1. (103)-oriented ThCr2Si2-type LaCo2Si2 surface in I4/mmm, terminated by Co over Si: r2SCAN azimuthally averaged tensile surface stress 0.4 N/m
2. Pb4Gd3BiO14 in R-3m: r2SCAN shifted to the HSE06 gap theoretical absorption onset relative to the band gap 0.85 eV, energy at which direct absorption first reaches 10 per micrometre 3.42 eV, direct contribution to the absorption coefficient at 589 nm 0.00 per μm, η_max of an ideal 0.5 μm thick solar cell (direct transitions only) 2.4 %